Computed values

HfWTi2Si4 (space group Pmm2) by GGA-PBEsol => unit cell volume (Z = 1) 122.3 Å³
AlFe3Co (space group Cm) by MACE-MPA-0 (machine-learned potential) => unit cell volume 120.1 Å³, number of formula units Z 2
Ta3GeB2 (space group P63/mmc) by r²SCAN => unit cell volume 165.6 Å³, number of atoms in the cell 12
PbVO2(SeO3)F (space group Pbca) by optB88-vdW => unit cell volume 1048 Å³, number of formula units Z 8
Ca2LaNi6Pt3 (space group R-3m) by r²SCAN => unit cell volume (hexagonal axes) 578.9 Å³, number of formula units Z 3
Si3C2Ge (space group Imm2) by SevenNet-l3i5 (machine-learned potential) => unit cell volume 163.8 Å³, number of formula units Z 2
AgCuSn2 (space group Pnnm) by MACE-MPA-0 (machine-learned potential) => unit cell volume 174.3 Å³, number of formula units Z 2, volume per atom 21.79 Å³
hcp metallic silver (space group P63/mmc) by SevenNet-0 (machine-learned potential) => unit cell volume (2 atoms) 36.19 Å³
YPdP (space group F-43m) by GGA-PBEsol => unit cell volume (12 atoms) 235.7 Å³, volume per atom 19.64 Å³
V2CrB6 (space group P6/mmm) by r²SCAN => unit cell volume 69.84 Å³, number of formula units Z 1
Sb2GaAs3 (space group Imm2) by GGA-PBEsol => unit cell volume 280.4 Å³, number of formula units Z 2
ThNi (space group Pnma) by r²SCAN => unit cell volume (Z = 8) 344.7 Å³, volume per atom 21.55 Å³
CaLiAs (space group P-62m) by PET-OMat-S (machine-learned potential) => unit cell volume 190.0 Å³, number of atoms in the cell 9
Li2SrSiTe4 (space group I-42m) by HSE06+D3 => unit cell volume (16 atoms) 443.2 Å³, volume per atom 27.70 Å³
V3MoO6 (space group C2) by HSE06 => unit cell volume 415.2 Å³, number of atoms in the cell 40
Ba2NiH4 (space group Pnma) by r2SCAN+rVV10 => unit cell volume (Z = 4) 430.4 Å³